* tetragonal VNi3Al2 in P4/mmm: DFT-r2SCAN (ρλ)_max (worst transport axis) 27.8 ×10⁻¹⁶ Ω m²
* tetragonal Ni4S in P-42_1c: DFT-r2SCAN volume-normalised absorption cross-section of a small spherical particle in water over 400–700 nm 14 μm²/μm³, volume-normalised absorption cross-section of a small spherical particle in water over 700–1350 nm 6.4 μm²/μm³
* monoclinic Ca2CoGe2 in C2/m: DFT-r2SCAN maximum local spin magnetic moment μ_spin within a sphere 1.54 μ_B
* Ca2Zn2Al in Immm: DFT-r2SCAN EFG tensor eigenvalue Vzz for Ca 1.06 ×10²¹ V/m², calcium electric field gradient (EFG) asymmetry parameter 0.59, magnitude of e²qQ/h at the Ca site 1.04 MHz, Ca NQR frequency ν_NQR (highest line) 0.216 MHz, EFG tensor eigenvalue Vzz for Zn -2.83 ×10²¹ V/m², zinc electric field gradient (EFG) asymmetry parameter 0.72
* hexagonal BaGa(BO3)F2 in P6_3/m, Si_B: DFT-HSE06 (remark: further charges may be stable) trap level Et − Ev (-1/+1) 6.09 eV, trap depth Ec − Et (-1/+1) 1.12 eV
* BiF3 in P-3c1, (0001) surface, 10.7 Å film: HISS calculated electronic band gap 6.84 eV
* rhombohedral NaAg2AcCl6 in R3: r2SCAN+rVV10 ⟨V_Bader⟩(Na) 9.2 Å^3, ⟨V_Bader⟩(Ag) 19.6 Å^3, ⟨V_Bader⟩(Ac) 24.8 Å^3, ⟨V_Bader⟩(Cl) 31.7 Å^3
* Ta6Zn7 in R-3m: DFT-r2SCAN average Ta Bader charge 0.49 e, average Zn Bader charge -0.42 e